Computed values

compound; symmetry; functional; result
hexagonal Zn₂RhNiBa₄; P6̄m2, #187; r2SCAN+rVV10; "modulus of rigidity 5.5 GPa; Young's modulus of elasticity 15.3 GPa; Poisson's ratio 0.38; D_calc 4.91 g/cm3; bulk modulus under hydrostatic loading 19.2 GPa; AU 4.9"
CuAu2VTe4; P-42m; r2SCAN+rVV10; "modulus of rigidity 17 GPa; Young's modulus of elasticity 44 GPa"
Sc7CI12; R3; r2SCAN+rVV10; "modulus of rigidity 16.4 GPa; Young's modulus of elasticity 39.4 GPa; Poisson's ratio 0.20; D_calc 4.96 g/cm3; bulk modulus under hydrostatic loading 21.8 GPa; AU 0.28"
orthorhombic ScY₃Ge₂C; Immm, #71; DFT-r2SCAN; "modulus of rigidity 62.4 GPa; Young's modulus of elasticity 151 GPa; Poisson's ratio 0.21; D_calc 4.99 g/cm3; bulk modulus under hydrostatic loading 85.7 GPa; AU 0.26"
monoclinic Al₂Zn₂Au₅; C2/m, #12; DFT-r2SCAN; "modulus of rigidity 18.1 GPa; Young's modulus of elasticity 51.7 GPa; Poisson's ratio 0.43; D_calc 12.9 g/cm3; bulk modulus under hydrostatic loading 119 GPa; AU 19"
tetragonal Pd₅FeSe; P4/mmm, #123; DFT-r2SCAN; "modulus of rigidity 50.0 GPa; Young's modulus of elasticity 135 GPa; Poisson's ratio 0.35; D_calc 10.1 g/cm3; bulk modulus under hydrostatic loading 151 GPa; AU 0.50"
tetragonal MgNaAs; P4/nmm, #129; r2SCAN+rVV10; "modulus of rigidity 23 GPa; Young's modulus of elasticity 58 GPa"
Ca3Zn11; Immm; DFT-r2SCAN; "modulus of rigidity 31.7 GPa; Young's modulus of elasticity 81.3 GPa; Poisson's ratio 0.28; D_calc 5.52 g/cm3; bulk modulus under hydrostatic loading 62.3 GPa; AU 0.96"
tetragonal Pt₉FeCr₂; P4/mmm, #123; DFT-r2SCAN; "modulus of rigidity 94.6 GPa; Young's modulus of elasticity 251 GPa; Poisson's ratio 0.33; D_calc 17.9 g/cm3; bulk modulus under hydrostatic loading 243 GPa; AU 0.21"
orthorhombic NiFeMn₂B₄; Pmma, #51; DFT-r2SCAN; "modulus of rigidity 167 GPa; Young's modulus of elasticity 404 GPa"
cubic IrRuHfSc; F4̄3m, #216; DFT-r2SCAN; "modulus of rigidity 98.5 GPa; Young's modulus of elasticity 253 GPa; Poisson's ratio 0.28; D_calc 12.8 g/cm3; bulk modulus under hydrostatic loading 195 GPa; AU 0.07"
hexagonal Ta₄GeB₂As; P6̄m2, #187; DFT-r2SCAN; "modulus of rigidity 109 GPa; Young's modulus of elasticity 278 GPa; Poisson's ratio 0.28; D_calc 12.6 g/cm3; bulk modulus under hydrostatic loading 207 GPa; AU 1.2"